Simulation summary

At the r2SCAN level, Ca6Tc3O14 (space group P3) shows a unit cell volume (23 atoms) of 306.8 Å³.
At the PET-OMAD-S (machine-learned potential) level, InYSb2N4 (space group Pmm2, orthorhombic) shows a unit-cell volume of 115.6 Å³ and a number of atoms in the cell of 8.
According to PET-OMat-S (machine-learned potential), NaPN2 (space group Fd-3m) has a unit cell volume of 405.5 Å³ and a number of atoms in the cell of 32.
At the PBEsol level, HfNbSi4C6 (space group Cm, monoclinic) shows a unit cell volume (Z = 2) of 281.3 Å³.